Simulation summary

PtNb2S6 [No. 12], +1.2% equibiaxial strain in (001) / r2SCAN+D3(BJ) / longest distance from Nb to its first shell of neighbours: 2.603 Å / strain normal to the (001) plane: -0.314 %